At the r²SCAN level, Sn2Ga6Cu3Ca3Si (space group #5) (at 9 GPa) shows a longest Ga bond length in the first coordination shell of 2.638 Å and a relative volume change of -9.902 %.